Simulation summary

r²SCAN gives Ce$_{2}$Mn$_{3}$Cu$_{9}$As$_{7}$ [P$\bar{6}$, hexagonal] a ρ of 7.55 g/cc.
r2SCAN+U predicts that FeGa(AsO4)2 [C2] has a ρ of 3.63 g/cc and an energy above the convex hull of competing phases of 29 meV/atom.
r2SCAN+rVV10 predicts that HgAl$_{2}$Te$_{4}$ [I$\bar{4}$, tetragonal] has a ρ of 5.65 g/cc, an energy above the convex hull of competing phases of -28 meV/atom and a cohesion energy of 3.06 eV per atom. As measured, it has a density of 5.81 g/cm³ (defect chalcopyrite, structure assignment uncertain).
r²SCAN gives ScVSi [P4/nmm] a ρ of 4.14 g/cc.
r²SCAN predicts that Ta$_{2}$CuC [P6$_{3}$/mmc, hexagonal] has a ρ of 13.22 g/cc, a cohesion energy of 7.15 eV per atom and an electronic density of states at the Fermi level N(E$_{F}$) of 0.517 per eV per atom.
GGA-PBEsol predicts that η-Mo$_{3}$Mn$_{3}$C has a ρ of 9.32 g/cc, an energy above the convex hull of competing phases of 6 meV/atom and an electronic density of states at the Fermi level N(E$_{F}$) of 0.88 per eV per atom.
r²SCAN gives VCoGa$_{2}$ [Pnma, orthorhombic] a ρ of 7.43 g/cc, an energy above the convex hull of competing phases of 197 meV/atom, a cohesion energy of 3.88 eV per atom and an electronic density of states at the Fermi level N(E$_{F}$) of 0.12 per eV per atom.
HSE gives Ba$_{6}$Au$_{3}$Sb$_{2}$As [C2/c, monoclinic] a ρ of 7.024 g/cc, a mean NN distance of 3.486 Å, a length of lattice vector a of 10.01 Å, a cell length b of 17.36 Å, a lattice constant c of 10.00 Å and a cell angle beta (conventional cell) of 109.4 degrees.
r2SCAN+rVV10 predicts that non-crystalline Ti-Al-Nb-O (cation ratio Ti:Al:Nb = 71:20:9) (remark: a learned potential made the glass) has a mass density of 3.92 g/cc.
r2SCAN+rVV10 gives Mo$_{2}$C$_{8}$O$_{2}$NCl$_{4}$ [Cmmm, orthorhombic] a ρ of 3.31 g/cc, an energy above the convex hull of competing phases of 73 meV/atom, a cohesion energy of 5.92 eV per atom and an electronic density of states at the Fermi level N(E$_{F}$) of 0.24 per eV per atom.
r²SCAN gives Mn$_{2}$CoSn$_{3}$ [Cmmm, orthorhombic] a ρ of 7.54 g/cc.
r²SCAN predicts that Sn2NbO4 [P42/m] has a ρ of 5.74 g/cc, an energy above the convex hull of competing phases of 98 meV/atom and a cohesion energy of 5.44 eV per atom.
r2SCAN+rVV10 gives Mg$_{2}$ScS$_{3}$ [P$\bar{3}$m1, trigonal] a ρ of 3.00 g/cc, an energy above the convex hull of competing phases of 62 meV/atom, a cohesion energy of 4.64 eV per atom and an electronic density of states at the Fermi level N(E$_{F}$) of 0.25 per eV per atom.
r²SCAN gives YNiAs [P6$_{3}$/mmc, hexagonal] a ρ of 6.79 g/cc, an energy above the convex hull of competing phases of 47 meV/atom, a cohesion energy of 5.05 eV per atom and an electronic density of states at the Fermi level N(E$_{F}$) of 0.44 per eV per atom.
r²SCAN gives Ga2Te3 [Imm2] a ρ of 5.37 g/cc, an energy above the convex hull of competing phases of 10 meV/atom and a cohesion energy of 2.89 eV per atom. Experimentally, Ga2Te3 (F-43m) has a cohesive energy of 3.04 eV per atom (heats of formation). Experimentally, Ga2Te3 (cubic, F-43m) has a density of 5.57 g/cm³ (298 K).
r2SCAN+U predicts that FeZrSbO$_{6}$ [P4$_{2}$nm, tetragonal] has a ρ of 5.74 g/cc and an energy above the convex hull of competing phases of 38 meV/atom.